Simulation summary

| formula | space group | case | experimental value | method | remark | result |
|---|---|---|---|---|---|---|
| tetragonal ordered SrPt<sub>2</sub>In<sub>0.5</sub>Al<sub>1.5</sub> | P-4m2, no. 115 | - | - | DFT (r2SCAN) | - | imaginary part of the interband dielectric function at 0.5 eV 82; imaginary part of the interband dielectric function at 0.75 eV 52; imaginary part of the interband dielectric function at 1 eV 35; imaginary part of the interband dielectric function at 1.25 eV 27; imaginary part of the interband dielectric function at 1.5 eV 20; imaginary part of the interband dielectric function at 2 eV 13 |
| R-3c LaAlO3(11-20) on Pm-3m SrTiO3(110), fit 2 | - | - | - | r2SCAN+rVV10 | - | work of separation per unit area 3.44 J m-2; closest atomic contact across the interface 1.90 angstrom; interface dipole potential 0.00460 eV |
| MgAl2GeN4 | I-42m | - | - | a thermal average over PBEsol's bands (fitted to HSE06's, with spin-orbit coupling) | - | HSE06 conductivity effective mass of electrons 0.398 m_0 |
| α-Zn<sub>2</sub>V<sub>2</sub>O<sub>7</sub> | - | substitutional Pm impurity at the Zn site | - | r2SCAN with HSE06 band edges | further charges may be stable | emission bandwidth at room temperature for hole capture by a center of charge 0 0.63 eV |
| rhombohedral Cs<sub>2</sub>LiScCl<sub>6</sub> | R-3m, no. 166 | substitutional Mg impurity at the Sc site, crystallographic site 3a located at 0, 0, 0 | - | r2SCAN+rVV10 with HSE06 band edges | further charges may be stable | photoluminescence linewidth at room temperature for recombination of a conduction-band electron with the defect in charge state 0 0.73 eV |
| rhombohedral perovskite LaCuO<sub>3</sub> | - | - | - | DFT (r2SCAN) | - | phonon free energy at 50 K 56 meV/atom; phonon free energy at 100 K 54 meV/atom; phonon free energy at 200 K 44 meV/atom; phonon free energy at 298 K 25 meV/atom; phonon free energy at 600 K -71 meV/atom; phonon free energy at 1000 K -255 meV/atom |
| orthorhombic BaSnS<sub>2</sub> | Pmc2<sub>1</sub>, no. 26 | - | BaSnS2 (monoclinic, P21/c): band gap 2.4 eV | r2SCAN+rVV10 | - | calculated energy band gap 0.9 eV |
| La2Pt2O5 | P42/m | - | - | hybrid DFT (HSE06) | - | calculated direct band gap 3.28 eV; bandgap calculated with spin–orbit coupling (SOC) 3.02 eV; calculated minimum direct band gap with spin-orbit coupling 3.02 eV |
| Nb5Mn4Pd | C2 | - | - | DFT (r2SCAN) | - | maximum on-site magnetic moment 3.29 μ_B; saturation magnetic polarisation J<sub>s</sub> 0.00 T; modulus of the electron spin polarization P(E<sub>F</sub>) 0.00 %; lowest energy among non-FM spin configurations, referenced to FM -75 meV per magnetic atom |
| rock-salt EuTe | - | Eu-151 Moessbauer spectrometry | - | r2SCAN+rVV10 | - | chemical isomer shift of europium with respect to EuF<sub>3</sub> -11.9 mm/s; Mössbauer quadrupole coupling of europium 0.00 mm/s |
| HfTiBi | Pnma | - | - | DFT (r2SCAN) | - | D(E<sub>F</sub>) with spin-orbit interaction 0.53 per eV per atom |
| monoclinic CsV<sub>2</sub>Cl<sub>6</sub> | C2/m, no. 12 | - | - | r2SCAN+U+rVV10 | - | magnetization M 0.6 μB/atom |